Calculated properties

With evGW0, we obtain for ZnZrTa2O8 (P2, no. 3) a computed electronic band gap of 5.71 eV.

With DFT (PBE), we obtain for TiFeP (Pnma) a mean atomic volume of 12.3 A^3/atom.

Calculations on half-Heusler ScNiSb (P = 7.5 GPa) with LDA (VWN) yield an electron effective mass m* of 0.79 m0.

With r2SCAN+rVV10, we obtain for PaPS (Cmmm, no. 65) (non-spin-polarized) a formation energy of -1.55 eV/atom.